Calculated properties

Calculations on Cd3 Mg3 S8 Zn2 (Pm) with DFT-r2SCAN yield a cell volume V (16 atoms) of 364.9 Å³.

With DFT-PBEsol, we obtain for Ag2 Au1 Mg3 (P4/mmm) a cell volume V (6 atoms) of 105.3 Å³ and a volume per atom of 17.55 Å³.